* AlB2-type TiB₂, pressurized to 5 GPa: LDA density of states within about 0.2 eV of the Fermi level 0.121 states/eV per atom
* Y₄Ga₂Te₃ (P3̄m1, No. 164): r²SCAN+rVV10 width of the hyperbolic range of photon energy 0.00 eV, chroma C* 3, lightness L* 67, redness a* 2, yellowness b* 3, least plasma energy over polarisations 2.63 eV
* NaSbP₂Se₆ (R3, No. 146): r²SCAN net moment 0.00 μB per atom
* Sc₂MgZnSi₂ (Immm, No. 71): r²SCAN energy of formation -0.56 eV per atom
* ZnGa2ZrN4 (R3m): HSE06 energy of formation -0.77 eV per atom
* cubic Ag₂O (Pn3̄m, No. 224), pressurized to 12 GPa: WC (remark: doubtful: the gap is so narrow that the bands may be crossed or inverted) calculated band gap 0.14 eV [experimental value: Ag2O (Pn-3m) at ambient pressure: band gap 1.46 eV]
* ZnSO₄ (Cmcm, No. 63): r²SCAN+rVV10 hole self-trapping energy 0.55 eV, depth of the self-trapped hole's level 1.98 eV
* GaSn2TaO8 (P2): r²SCAN density 7.57 g/cm³, energy above competing phases 33 meV/atom, cohesive energy 5.58 eV/atom